Simulation summary

crystal & symmetry & method & remark & magnetic moment [μB/formula unit] \\
\hline
monoclinic Ni2FeCu3O6 & C2/m & r²SCAN & another spin order may be lower & 7.00 \\